DFT results

Compound, Space group, Theory, Remark, Energy relative to the P-1 ordering with 67% unlike pairs [meV/atom]
AgCu2O4, "Imma, orthorhombic", r²SCAN, doubtful: it includes the strain energy of another functional's geometry, 57.92